DFT results

Y2PtAu (P21/m)
functional: r²SCAN
elastic tensor component C44: 43.3 GPa
elastic tensor component C55: 24.8 GPa
elastic tensor component C66: 41.1 GPa
elastic tensor component C15: 7.0 GPa
elastic tensor component C25: 5.8 GPa
elastic tensor component C35: -0.2 GPa

SrGa2SnO6 (R-3)
functional: r²SCAN
vibrational Helmholtz free energy at 50 K: 65 meV per atom
vibrational Helmholtz free energy at 100 K: 64 meV per atom
vibrational Helmholtz free energy at 200 K: 55 meV per atom
vibrational Helmholtz free energy at 298 K: 38 meV per atom
vibrational Helmholtz free energy at 600 K: -48 meV per atom
vibrational Helmholtz free energy at 1000 K: -218 meV per atom

ZnAl2O4 spinel (Fd-3m)
functional: Boltzmann equation in r2SCAN
relative coherence contribution to the lattice thermal conductivity at 300 K (BTE, r2SCAN): 3.32 %
ratio of maximum to minimum directional lattice thermal conductivity at 300 K from the Boltzmann transport equation with the r2SCAN functional: 1.00
lattice thermal conductivity along the least conductive direction at 300 K (BTE, r2SCAN): 29.19 W/mK
mean relative phonon linewidth at 300 K (r2SCAN): 0.8 %
average κ_L (r2SCAN, 300 K): 29.19 W/mK
observed: thermal conductivity 27.3 W/(m K) (ceramic, 97.0% dense, xenon flash)

GaSnIrS2 (Cm)
functional: r²SCAN
remark: signs depend on the cell's orientation
piezoelectric charge constant (d31): -0.1 pC/N
piezoelectric charge constant (d32): 1.2 pC/N
piezoelectric charge constant (d33): -1.8 pC/N
piezoelectric charge constant (d35): -0.8 pC/N

film of hexagonal Dy (10-10) on hexagonal AlB2 (0001), fit 2
functional: r2SCAN+rVV10
interface separation energy: 4.10 J/m²
shortest interatomic distance across the interface: 2.42 angstrom
junction contact potential: -2.59 eV

InSnSb (I4mm)
functional: GGA-PBEsol
remark: without LO-TO splitting
highest-frequency Γ mode without LO–TO splitting: 87 cm^-1

TiPdAl5 (P4/mmm)
functional: r²SCAN
remark: metallic, and in good metals electrons carry most of the heat
bulk modulus divided by modulus of rigidity: 1.93
longitudinal sound velocity v_L: 6.87 km/s
shear sound velocity: 3.80 km/s
Debye velocity: 4.23 km/s
Debye temperature: 498 K
minimum phonon thermal conductivity: 1.3 W/mK

Zr2TiS2Se4 (C2/m)
functional: rVV10
E_f: -1.35 eV atom⁻¹

Ti5NbPd4 (P4/mmm)
functional: r²SCAN
electronic DOS at the Fermi energy: 0.92 per eV per atom

Ca2NiIr3Ge4 (P-4m2)
functional: r²SCAN
3d orbital population per Ni atom (occupied states): 8.9
normalized first moment of the occupied Ni 3d projected density of states about E_F: -2.13 eV
5d orbital population per Ir atom (occupied states): 8.2
normalized first moment of the occupied Ir 5d projected density of states about E_F: -3.14 eV
4s orbital population per Ge atom (occupied states): 1.5
normalized first moment of the occupied Ge 4s projected density of states about E_F: -9.49 eV

PbFePuO6 (P-31c)
functional: r2SCAN+U
distance to the convex hull: 177 meV per atom
theoretical density: 7.57 g/cm3

TiPt5Si (P4/mmm)
functional: r²SCAN
D(E_F) with spin-orbit interaction: 0.20 per eV per atom
E_coh (SOC): 5.87 eV atom⁻¹